Simulation summary

| Formula | Space group | Functional | Result |
|---|---|---|---|
| Si8BC8P | P3m1 | HSE | p-type Fermi surface complexity factor calculated with the HSE06 hybrid functional 1.8; HSE06 hole effective mass along the lightest direction 0.49 m0; minimum same-k energy spacing between the topmost valence band and the next near the valence band maximum in HSE06 0.03 eV; assured p-type complexity factor at the HSE06 level 1.8; assured m*_DOS,h (HSE06) 1.07 m0 |
| Ca₂UO₅ (dicalcium uranate) | P2₁/c | HSE | p-type Fermi surface complexity factor calculated with the HSE06 hybrid functional 0.6; HSE06 hole effective mass along the lightest direction 7.62 m0; largest eigenvalue of the HSE06 hole effective mass tensor 18.26 m0; minimum same-k energy spacing between the topmost valence band and the next near the valence band maximum in HSE06 0.00 eV; assured p-type complexity factor at the HSE06 level 0.4; assured m*_DOS,h (HSE06) 4.14 m0 |
| S₂SeZr | P2₁/m | HSE | p-type Fermi surface complexity factor calculated with the HSE06 hybrid functional 2.6; HSE06 hole effective mass along the lightest direction 0.20 m0; largest eigenvalue of the HSE06 hole effective mass tensor 5.64 m0; minimum same-k energy spacing between the topmost valence band and the next near the valence band maximum in HSE06 0.36 eV; assured p-type complexity factor at the HSE06 level 2.6; assured m*_DOS,h (HSE06) 0.91 m0 |
| Ag2GeTe2S | Cmc21 | HSE | p-type Fermi surface complexity factor calculated with the HSE06 hybrid functional 1.7; HSE06 hole effective mass along the lightest direction 0.67 m0; largest eigenvalue of the HSE06 hole effective mass tensor 2.52 m0; minimum same-k energy spacing between the topmost valence band and the next near the valence band maximum in HSE06 0.36 eV; assured p-type complexity factor at the HSE06 level 1.7; assured m*_DOS,h (HSE06) 1.67 m0 |